DFT results

* ScInSe2 (R-3m): r2SCAN+rVV10 square root of the c-axis mean-square displacement (MSD) of Sc at 298 K 0.107 Å, rms thermal displacement of Sc atoms normal to the c axis at 298 K 0.093 Å, square root of the c-axis mean-square displacement (MSD) of In at 298 K 0.270 Å, rms thermal displacement of In atoms normal to the c axis at 298 K 0.158 Å, square root of the c-axis mean-square displacement (MSD) of Se at 298 K 0.106 Å, rms thermal displacement of Se atoms normal to the c axis at 298 K 0.095 Å